Calculated properties

DD-PBE0+SOC predicts that InMgTlI2Br4 (space group C2) (fixed TlCdInI2Br4 cell) has a calculated lowest direct bandgap of 3.687 eV.
DFT-r2SCAN predicts that H-type La2Si2O7 (evaluated at temperature T = 600 K) has a cutoff frequency for 50% of the phonon heat transport of 51 1/cm and a cutoff frequency for 90% of the phonon heat transport of 245 1/cm.